crystal; space group; functional; result
orthorhombic FeGeSe₂; Pmn2₁; r²SCAN; average volume per atom 24.1 A^3/atom
rhombohedral BaCu₂Ga; R-3m; GGA-PBE; "D_calc 6.02 g/cm³; energy relative to the most stable decomposition products -24 meV/atom; cohesive energy 3.12 eV/atom; Fermi-level density of states 0.49 per eV per atom"